Computed values

* tetragonal BaTiO3 in P4mm: LAK unit cell volume 67.20 Å³, number of formula units Z 1, volume per atom 13.44 Å³
* LuPO4 in I41/a: DFT-r2SCAN unit cell volume (24 atoms) 250.1 Å³, volume per atom 10.42 Å³
* cubic SZn: Stillinger-Weber (force field) unit cell volume 158.0 Å³, number of formula units Z 4
* TiAuIn in F-43m: DFT-r2SCAN unit cell volume (Z = 4) 248.8 Å³, volume per atom 20.73 Å³
* Bi8Te9 in R-3m, no. 166: DFT-PBE unit cell volume (hexagonal axes) 1857 Å³, number of atoms in the cell 51, volume per atom 36.42 Å³
* La5Cu5O13 in P4/m: DFT-r2SCAN unit cell volume 279.9 Å³, number of atoms in the cell 23, volume per atom 12.17 Å³
* tetragonal O3PbTi in P4mm, no. 99: DFT-r2SCAN unit cell volume (Z = 1) 66.15 Å³, volume per atom 13.23 Å³
* Ta3Co7RuAl in P3m1: HSEsol unit cell volume (Z = 1) 157.2 Å³
* Ac4AgCu3O4S3Se in Cm, no. 8: DFT-PBEsol unit cell volume 583.6 Å³, number of formula units Z 2, volume per atom 18.24 Å³
* trigonal MoO4Tl2: DFT-r2SCAN unit cell volume 276.6 Å³, number of formula units Z 2
* Co4Ga5Pt in R-3m, no. 166: DFT-r2SCAN unit cell volume (hexagonal axes) 373.5 Å³, number of atoms in the cell 30
* CaMn2O4 in Pbcm, no. 57: DFT-r2SCAN unit cell volume (28 atoms) 303.8 Å³